r2SCAN+U+rVV10 run on NaLiVBr6 (C2) finished: energy above hull (E_hull) = 59 meV per atom, density = 3.91 g/cm^3